Simulation summary

compound, space group, method, result
NpPuN3, "C2/m, #12", r2SCAN, unit cell volume 305.8 Å³; number of atoms in the cell 20
MgPd4Ag4, "I4/mmm, #139", r2SCAN, unit cell volume 288.5 Å³; number of formula units Z 2
In2AlN3, "C2/m, #12", PET-OMAD-S (machine-learned potential), unit cell volume 271.5 Å³; number of atoms in the cell 24; volume per atom 11.31 Å³
Cs2O (caesium oxide), "P-3m1, #164", r²SCAN+rVV10, unit cell volume 97.29 Å³; number of atoms in the cell 3
CdSnZn2Te4, "I-4, #82", r²SCAN+rVV10+SOC, unit cell volume 535.2 Å³; number of formula units Z 2
β-silicon carbide, -, RPBE+D3, unit cell volume 84.07 Å³; number of formula units Z 4
YAlSi, "I4_1md, #109", r²SCAN+SOC, unit cell volume 243.5 Å³; number of atoms in the cell 12
CdHg4S5, "Imm2, #44", PBEsol, unit cell volume 507.6 Å³; number of formula units Z 2
beta-diniobium carbide, "P-31m, #162", r2SCAN, unit cell volume 126.5 Å³; number of formula units Z 3
C13H13CuKN2O3S, P-1, r²SCAN+rVV10, unit cell volume (Z = 2) 695.6 Å³
B1 titanium carbide, -, PET-OMAD-S (machine-learned potential), unit cell volume 79.13 Å³; number of formula units Z 4
yttrium gallium garnet (Y3Ga5O12), -, RPBE, unit cell volume (160 atoms) 1966 Å³
Ag3InP2O8, "C2/m, #12", PBEsol, unit cell volume (Z = 2) 354.6 Å³
TiTaMo2, "Pmmm, #47", r²SCAN+SOC, unit cell volume 65.00 Å³; number of atoms in the cell 4
RbNaCdF6, "P312, #149", PBEsol, unit cell volume 171.4 Å³; number of formula units Z 1
B2 iron rhodium, -, MACE-MPA-0 (machine-learned potential), unit cell volume (2 atoms) 27.45 Å³; volume per atom 13.72 Å³